Simulation summary

DFT (r2SCAN) predicts that tetragonal AlIn₃Sr (space group No. 107) has a worst-axis ρ0λ of 61.0 ×10⁻¹⁶ Ω m².
r2SCAN+rVV10 predicts that monoclinic BaBi₂O₄ (space group No. 12) (remark: without LO-TO splitting) has a highest Γ-point phonon frequency of 662 cm-1.
DFT (r2SCAN) gives Zr5GeBi3 (space group P63/mcm) an ε2^inter(3 eV) of 15 and an ε2^inter(5 eV) of 13.
SCAN gives rhombohedral FeH₆Tl (space group No. 148) (remark: not the ground state) a net magnetic moment μ of 0.25 μB per atom.
HSEsol predicts that tetragonal Al₄LuNb₂ (space group No. 139) has an elastic stiffness coefficient c33 of 256.8 GPa, an elastic stiffness coefficient c44 of 90.09 GPa, a VRH Poisson's ratio of 0.215, a longitudinal acoustic velocity (polycrystalline average) of 6.333 km/s, a polycrystalline shear wave velocity of 3.817 km/s and a θD from elastic constants of 481.0 K.
r2SCAN with HSE06's shift predicts that non-crystalline Hf₀.₆₄Si₀.₂₂Al₀.₁₄O₁.₉₃ (remark: a learned potential made the glass) has a computed Tauc optical gap of 5.772 eV and a refractive index at 633 nm of 1.937.
the RPA on the rivals' mixture (on r2SCAN's orbitals) predicts that trigonal GeO₆Sn₂ (space group No. 150) has a RPA energy relative to competing phases of 7 meV per atom.
DFT (r2SCAN) predicts that CaSmCuO3Cl (space group P4/nmm) has an average volume per atom of 14.6 A^3/atom.